CoFe (space group Pm-3m) by MEAM (force field) => unit-cell volume 23.36 Å³, number of atoms in the cell 2, volume per atom 11.68 Å³
trigonal TiSi<sub>5</sub>C<sub>6</sub> (space group P3m1, No. 156) by GFN1-xTB (tight binding) => cell volume (12 atoms) 135.4 Å³
orthorhombic Fe<sub>3</sub>Ru<sub>8</sub>Pr<sub>2</sub>Tb (space group Immm, No. 71) by PBE => volume of the conventional unit cell (Z = 2) 485.5 Å³
trigonal SnSi<sub>5</sub> (space group P3m1, No. 156) by GFN1-xTB (tight binding) => conventional cell volume (6 atoms) 140.4 Å³
monoclinic La<sub>3</sub>O<sub>4</sub> (space group C2/m, No. 12) by r2SCAN => cell volume V 508.8 Å³, number of formula units Z 4
tetragonal Cu<sub>5</sub>Ni<sub>4</sub>Ti (space group P4/mmm, No. 123) by PBEsol => cell volume (Z = 1) 114.1 Å³, volume per atom 11.41 Å³
cubic IrMoTaV (space group F-43m, No. 216) by HSE06 => conventional cell volume 239.6 Å³, number of formula units Z 4
Zn3Al (space group C2/m) by optB88-vdW => volume of the conventional unit cell 122.2 Å³, number of atoms in the cell 8